DFT results

At the DFT (r2SCAN) level, Mg2CuAg (space group P4/mmm) shows an EFG asymmetry parameter η at the Ag site of 0.00.
According to r2SCAN+rVV10, Ag2MgAsSe4 (space group I-4) has an EFG asymmetry parameter η at the Se site of 0.08.